{"compound": "GaLa2Ni4Sn3", "space_group": "P-4m2", "method": "r²SCAN", "R(450 nm) [%]": 42, "R(550 nm) [%]": 43, "R(633 nm) [%]": 49, "R(650 nm) [%]": 51}
{"compound": "La2Pd4Si3Sn", "space_group": "P-4m2", "method": "r²SCAN", "Fermi-level DOS including spin-orbit effects [per eV per atom]": 0.56}
{"compound": "tetragonal Sr2Nb5O9(001) contact on orthorhombic SiB3(010)", "method": "r²SCAN+rVV10 with HSE06 band edges", "remark": "this method failed a lab check: a barrier's change between two metals on one substrate", "Schottky barrier height for electrons [eV]": 0.93, "Schottky barrier height for holes [eV]": 1.26}
{"compound": "LaPd5", "space_group": "Cmmm", "method": "r²SCAN", "R(450 nm) [%]": 44, "R(550 nm) [%]": 51, "R(633 nm) [%]": 53, "R(650 nm) [%]": 54}
{"compound": "Br6Fr2LiY", "space_group": "Fm-3m", "method": "r²SCAN+rVV10", "volume [Å3/atom]": 33.5}
{"compound": "EuPb6Y", "space_group": "P4/mmm", "method": "r²SCAN", "Pb 6s orbital occupancy per atom": 1.7, "band center ε_6s − E_F of occupied Pb states [eV]": -8.58, "Pb 6p orbital occupancy per atom": 2.4, "band center ε_6p − E_F of occupied Pb states [eV]": -2.62}
{"compound": "Ac6MoO12", "space_group": "R-3", "method": "r²SCAN", "energy offset between the first and second valence bands [eV]": 0.00}
{"compound": "Cs2Al2P2S", "space_group": "C2/m", "system": "(010) surface, 9.9 Å film", "method": "r²SCAN", "surface energy σ [J/m²]": 0.45}
{"compound": "cubic TaN(100) contact on orthorhombic LaAsTe(101)", "method": "r²SCAN+rVV10 with HSE06 band edges", "remark": "this method failed a lab check: a barrier's change between two metals on one substrate", "Schottky barrier height for electrons [eV]": 0.14}
{"compound": "LiNaO2Zn", "space_group": "P3m1", "system": "-3.6% uniaxial strain parallel to [0001]", "method": "HSEsol", "theoretical E_g^dir [eV]": 3.330, "harmonic mean of the directional hole effective masses [mₑ]": 1.112}
{"compound": "Zn2SeS", "space_group": "P-4m2", "system": "F on Se's site", "method": "r²SCAN with HSE06 band edges", "charge-state transition level (1-/1+) referenced to the VBM [eV]": 2.00, "charge-state transition level (1-/1+) under the CBM [eV]": 0.75}
{"compound": "C15H16BrNO5", "space_group": "P-1", "method": "r²SCAN+rVV10", "mean atoms-in-molecules (AIM) charge on C [e]": 0.20, "mean atoms-in-molecules (AIM) charge on H [e]": 0.07, "mean atoms-in-molecules (AIM) charge on O [e]": -0.90, "mean atoms-in-molecules (AIM) charge on N [e]": 0.42, "mean atoms-in-molecules (AIM) charge on Br [e]": -0.10}